At the r2SCAN+rVV10 level, the hafnium silicate (100)/bismuth oxyselenide (101) interface shows a separation work of 0.337 J m-2, a shortest interatomic distance across the interface of 2.73 Å and a dipole potential step across the interface of 0.0363 eV.
At the r2SCAN+rVV10 level, the cubic cadmium selenide (110)/cesium fluoride (100) interface shows a separation work of 0.29 J m-2, a shortest interatomic distance across the interface of 2.23 Å and a dipole potential step across the interface of 2.29 eV.
According to r2SCAN+rVV10, the SrZnF4(001)/TiP2S6(100) interface has a separation work of 0.15 J m-2, a shortest interatomic distance across the interface of 2.85 Å and a dipole potential step across the interface of 0.27 eV.
According to r2SCAN+rVV10, Fd-3m Si(111) on P63mc ZnO(0001)A, fit 2 has a separation work of 2.70 J m-2, a shortest interatomic distance across the interface of 1.61 Å and a dipole potential step across the interface of -1.13 eV.
According to r2SCAN+rVV10, gold(111)/orthorhombic perovskite-structured lanthanum gallate (120) (remark: this method failed a lab check: a work of adhesion's change between two substrates) has an ideal work of separation (W_sep) of 0.82 J m-2, a work of adhesion (capped at twice the metal surface energy) of 0.82 J m-2 and an angle of contact of 109 degrees.
At the r2SCAN+rVV10 level, the zirconium carbide (100)/lanthanum oxyorthosilicate (10-1) interface (remark: this method failed a lab check: work of separation) shows a separation work of 0.971 J m-2.
According to r2SCAN+rVV10, the RbLaSe2(10-14)/dicalcium germanide (100) interface has a separation work of 0.914 J m-2, a shortest interatomic distance across the interface of 2.77 Å and a dipole potential step across the interface of 0.101 eV.
At the r2SCAN+rVV10 level, I23 Bi12SiO20(110) on Ia-3 Sc2O3(110) shows a separation work of 1.32 J m-2, a shortest interatomic distance across the interface of 2.07 Å and a dipole potential step across the interface of 0.347 eV.
At the r2SCAN+rVV10 level, the holmium monosulfide (100)/TaIr3(100) interface shows a separation work of 3.50 J m-2, a shortest interatomic distance across the interface of 2.63 Å and a work function of HoS minus that of TaIr3 of -2.69 eV.
At the r2SCAN+rVV10 level, the Li2PdO2(001)/arsenic telluride (100) interface shows a separation work of 0.259 J m-2, a shortest interatomic distance across the interface of 2.75 Å and a dipole potential step across the interface of -0.263 eV.
At the r2SCAN+rVV10 level, the Cr5B3(001)/nickel diantimonide (010) interface shows a separation work of 3.42 J m-2, a shortest interatomic distance across the interface of 2.48 Å and a work function of Cr5B3 minus that of NiSb2 of -0.32 eV.
At the r2SCAN+rVV10 level, the cadmium bromide (0001) [4H polytype]/lanthanum oxyselenide (0001) interface, fit 2 shows a separation work of 0.250 J m-2, a shortest interatomic distance across the interface of 3.14 Å and a dipole potential step across the interface of -0.0343 eV.